| crystal | space group | theory | PBEsol high-frequency dielectric constant |
|---|---|---|---|
| MgVO3 | Cmcm | PBEsol, on the structure from r2SCAN+U | 3.75 |